formula	symmetry	system	theory	remark	result
Mn2PbCl6	P-31m, #162	(11-20) surface plane, 6.4 Å thin film	HISS	-	surface electron affinity (EA) 3.03 eV
InAlSc2S6	Cm, #8	-	rev-vdW-DF2	-	ΔEf -1.44 eV atom⁻¹
CrN	I4_1md, #109	-	r2SCAN	-	density of states at the Fermi energy 0.23 per eV per atom
PtMgBiO6	P4_2nm, #102	-	r2SCAN	-	O 2p electron count per atom (filled states) 5.0; centroid of the occupied O 2p PDOS (EF = 0) -3.13 eV
Ag3YSe3	R-3, #148	-	r2SCAN	-	mean Bader atomic volume of silver 20.5 Å³; mean Bader atomic volume of yttrium 15.3 Å³; mean Bader atomic volume of selenium 29.7 Å³
Cs2PuI4Cl2	C2/m	-	r²SCAN+rVV10 shifted to the HSE06 gap	-	static index of refraction (electronic only) 2.02; high-frequency relative permittivity 4.09; real refractive index (589 nm) 2.19; long-wavelength refractive-index anisotropy 0.186; double refraction for 589 nm light 0.638; photon energy at which the direct absorption coefficient reaches 1 μm⁻¹ 1.83 eV
interface between crystalline Ag3Os and a-ZrO2, interfacial oxygen 2 nm⁻²	-	-	r²SCAN with HSE06 band edges	a learned potential made the glass; doubtful	p-SBH 3.074 eV
Y2GeBr2	R-3m, #166	-	PET-OMat-S+D3(BJ) (machine-learned potential)	-	lowest optical-branch frequency at the BZ center (negative for an imaginary mode) 75.80 cm-1
Bi2MgO4	C2/m	(001) surface, ending in O over Bi	r2SCAN	-	scalar surface stress ½ Tr f (positive if tensile) 0.4 N/m
ZnPbSeTe	-	freestanding sheet, double layer, 180° relative rotation, Se facing a hollow of the other layer	rVV10	-	binding energy per unit area between the two layers 0.343 J/m2
SrBaF4	P4/mmm, #123	-	r2SCAN	-	u_rms of Ba along c at 298 K 0.086 Å; r.m.s. amplitude of thermal vibration of Ba transverse to the c-axis at T = 298 K 0.087 Å; u_rms of Sr along c at 298 K 0.087 Å; r.m.s. amplitude of thermal vibration of Sr transverse to the c-axis at T = 298 K 0.088 Å; u_rms of F along c at 298 K 0.108 Å; r.m.s. amplitude of thermal vibration of F transverse to the c-axis at T = 298 K 0.109 Å
KCuF3	P4/mbm	-	r2SCAN	-	B/G ratio 1.97; speed of sound (longitudinal) 5.15 km s⁻¹; transverse wave speed cT 2.83 km s⁻¹; Debye-averaged speed of sound 3.16 km s⁻¹; Debye temp. 397 K; minimum lattice contribution to the thermal conductivity 1.1 W/m-K
GaZn3	I4/mmm, #139	-	r2SCAN	-	bare Drude plasma energy 11.59 eV; lowest of the three principal unscreened plasma energies 11.49 eV; energy of the lowest plasmon mode 12.98 eV; localised surface plasmon Q factor (−ε1/ε2) for 633 nm light 2.5; solar absorptance at zero transmittance 10 %; daylight transmission at 10 nm thickness 15 %
InVO8Se2	Pm, #6	-	r²SCAN shifted to the HSE06 gap	-	photon energy at which the direct absorption coefficient reaches 1 μm⁻¹ 3.21 eV; calculated energy difference ΔE (absorption onset minus band gap) 0.02 eV; photon energy at which the direct absorption coefficient reaches 10 μm⁻¹ 3.45 eV; α_dir(589 nm) 0.00 per μm; maximum theoretical PV efficiency for a 0.5-micrometer-thick absorber (direct absorption only) 2.7 %
ZnAg4Mg2Y	R-3m, #166	-	r2SCAN	-	ΔEf -0.17 eV atom⁻¹
BeZn2MgO4	I-42m, #121	temp. 300 K	r2SCAN	-	median mean free path of heat-carrying phonons 83 nm; κ-weighted median phonon speed 3.6 km s⁻¹; median τph (heat carriers) 20 ps